compound, space group, functional, volume of the unit cell (4 atoms) [Å³]
Nb2CN, P-3m1, DFT (PBEsol), 42.52